Computed values

| Compound | Symmetry | System | Method | Result |
|---|---|---|---|---|
| triclinic Y3CuO6 | P-1 | substitutional N on the O site, site 2i at 0.15 0.29 0.39 | r²SCAN with HSE06 band edges | transition level ε(3+/2+) measured from the VBM 0.35 eV; transition level ε(3+/2+) measured down from the CBM 1.91 eV; transition level ε(0/-) measured from the VBM 2.01 eV; transition level ε(0/-) measured down from the CBM 0.24 eV |
| orthorhombic Ga2Al3P4As (010) | Imm2 | 5.8 Å film | PET-OMat-S+D3(BJ) (machine-learned potential) | surface energy 1.10 J/m² |
| B4 magnesium selenide | - | +0.75% uniaxial strain along [1-100] | r2SCAN | lowest ω_opt(Γ) (< 0 if imaginary) 60.56 cm^-1 |
| tetragonal Ba3Si4 (100) | P42/mnm | terminated by Si over 3 Si, Ba and 4 Ba, from the bulk band edges | r2SCAN | surface ionization potential (IP) 3.78 eV |
| rhombohedral HgPbF6 | R-3 | on the lattice of HgCrF6 | r2SCAN | mean NN distance 2.084 Å; mean Pb-site bond distance (CN = 6) 2.060 Å |
| CrTi4Se8 | R-3m | - | r2SCAN | minimum Ti–Se interatomic distance 2.56 Å; minimum Cr–Se interatomic distance 2.64 Å |
| Co6Ga5Ge | Cmmm | - | r2SCAN | minimum Co–Ge interatomic distance 2.44 Å; minimum Co–Ga interatomic distance 2.45 Å |
| rhombohedral CaCrF6 | R-3 | - | r²SCAN+U shifted to the HSE06 gap | E_onset (direct absorption, α = 1/μm) 3.35 eV; theoretical onset–gap separation (E_onset − E_gap) 0.13 eV; E_onset (direct absorption, α = 10/μm) 5.26 eV; direct-transition absorption coefficient α(589 nm) 0.00 per μm; maximum theoretical PV efficiency for a 0.5-micrometer-thick absorber (direct absorption only) 1.0 % |
| orthorhombic Y3BiO6 | Cmc21 | conduction electrons | r²SCAN + spin-orbit coupling | S (300 K, doping 1e+18 cm⁻³) -508 uV/K; S (300 K, doping 1e+19 cm⁻³) -313 uV/K; S (300 K, doping 1e+20 cm⁻³) -137 uV/K; S (300 K, doping 1e+21 cm⁻³) -38 uV/K |
| monoclinic GdRuO4 | C2/c | - | r2SCAN | 46 component of the elastic stiffness tensor in Voigt notation -10.1 GPa |
| tetragonal Cd4BeSe5 | I-4 | at 300 K | r²SCAN+rVV10 | Λ_median of heat-carrying phonons 170 nm; median v_g of heat-carrying phonons 2.0 km/s; median heat-carrier lifetime 70 ps |
| rhombohedral Sc3Co8Ga | R3m | - | r2SCAN | product of resistivity and electron mean free path along the least favourable axis 16.0 ×10⁻¹⁶ Ω m²; current spin polarisation P 39 % |
| orthorhombic Cs3Au2 | Pnma | - | r2SCAN | minimum Cs–Au interatomic distance 3.60 Å |
| Hf2ZnNi3Al2 | P3m1 | - | MACE-MPA-0 (machine-learned potential) | lowest ω_opt(Γ) (< 0 if imaginary) 87.11 cm^-1 |
| cubic spinel zinc gallium oxide | - | - | vdW-DF2 | theoretical electronic band gap 1.93 eV |
| monoclinic GeTe2O6 | C2/c | - | r2SCAN | 44 component of the elastic stiffness tensor in Voigt notation 11.3 GPa; 55 component of the elastic stiffness tensor in Voigt notation 23.6 GPa; 66 component of the elastic stiffness tensor in Voigt notation 18.5 GPa; 15 component of the elastic stiffness tensor in Voigt notation 24.0 GPa; 25 component of the elastic stiffness tensor in Voigt notation 7.8 GPa; 35 component of the elastic stiffness tensor in Voigt notation 7.1 GPa |
| tetragonal Sc5GeTe4 (100) | I4/m | 18.2 Å film | r2SCAN | workfunction 3.20 eV |
| Rb3KAu2As2 | Pm | - | r²SCAN+rVV10 | K_0 23 GPa |
| tetragonal Zr3Mn2Rh | P4/mmm | - | r2SCAN | V_zz(Mn) 0.94 ×10²¹ V/m²; asymmetry parameter η of the Mn EFG tensor 0.00; absolute value of eQV_zz/h at the manganese nucleus 7.51 MHz; highest-frequency Mn NQR line 2.25 MHz; V_zz(Rh) -5.01 ×10²¹ V/m²; asymmetry parameter η of the Rh EFG tensor 0.00 |
| rhombohedral La8RhIr4 | R-3m | - | r2SCAN | 11 component of the elastic stiffness tensor in Voigt notation 82.1 GPa; 12 component of the elastic stiffness tensor in Voigt notation 37.3 GPa; 13 component of the elastic stiffness tensor in Voigt notation 31.5 GPa; 33 component of the elastic stiffness tensor in Voigt notation 43.8 GPa; 44 component of the elastic stiffness tensor in Voigt notation 17.3 GPa; 14 component of the elastic stiffness tensor in Voigt notation -0.9 GPa |
| V2MoTe6 | C2/m | - | r²SCAN+rVV10 | V/N 25.7 A^3/atom |
| MgTi2NbN4 | Cmmm | - | r2SCAN | formation energy from the elements -1.58 eV per atom |
| Cu2Ga2SeS3 | C2 | Cu vacancy | r²SCAN with HSE06 band edges | transition level ε(0/-) measured from the VBM 0.07 eV; transition level ε(0/-) measured down from the CBM 1.86 eV |
| rhombohedral PbCdF6 | R-3 | - | r2SCAN | 15 component of the elastic stiffness tensor in Voigt notation -4.2 GPa |